{"formula": "monoclinic Ca2ZnAl3", "sg": "Cm", "xc": "r2SCAN", "⟨V_Bader⟩(Ca) [Å3]": 14.8, "⟨V_Bader⟩(Zn) [Å3]": 27.0, "⟨V_Bader⟩(Al) [Å3]": 25.2}
{"formula": "monoclinic Fe3CoSb4", "sg": "P2/m", "xc": "r2SCAN", "ΔE_f [eV atom⁻¹]": 0.06}